DFT results

## YCuGe3 (space group P2/m)
r2SCAN meta-GGA results
unit cell volume (10 atoms): 187.4 Å³

## TaV3O8 (tantalum vanadium oxide) (space group Pmmm, #47)
PET-OMat-S (machine-learned potential) results
cell volume: 131.1 Å³
number of atoms in the cell: 12

## CaRu2SiP (space group Fmm2, #42)
DFT (PBEsol) results
volume of the unit cell (Z = 4): 320.7 Å³

## ordered Ca2SiSe3.5S0.5 (space group Pm, #6)
vdW-DF results
unit cell volume: 379.4 Å³
number of atoms in the cell: 14

## Ta-V-Ag compound Ta5VAg2 (space group P-4m2, #115)
r2SCAN meta-GGA results
cell volume (Z = 1): 138.6 Å³
volume per atom: 17.32 Å³

## ScGeO2N (space group P63/mmc, #194)
HSE06 hybrid DFT results
unit cell volume (10 atoms): 107.6 Å³

## Gd-Ir-Ga compound GdIr2Ga2 (space group I4/mmm, #139)
HSE06 hybrid DFT results
cell volume V: 179.5 Å³
number of formula units Z: 2

## Ta2Sn (space group I4/mmm)
DFT (PBEsol) results
unit cell volume (Z = 2): 111.9 Å³
volume per atom: 18.65 Å³